Simulation summary

Crystal & Space group & Functional & Colour CIELAB (L*) & Colour CIELAB (a*) & Colour CIELAB (b*) & Colour CIELAB (C*) \\
\hline
tetragonal Pd₂TiIn & No. 123 & r2SCAN & 77 & 0.00 & 1 & 1 \\